Computed values

According to PBEsol, AlRu2Sc3 in P4/mmm has a unit cell volume (6 atoms) of 101.8 Å³ and a volume per atom of 16.97 Å³. According to r²SCAN+rVV10, BaZnGe in P63/mmc has a unit cell volume (6 atoms) of 163.0 Å³. According to r²SCAN, La2Ni3IrSi4 in P4mm has a conventional cell volume (Z = 1) of 165.9 Å³. At the r²SCAN level, Ni8PSc2 in Amm2 shows a unit cell volume (22 atoms) of 279.6 Å³.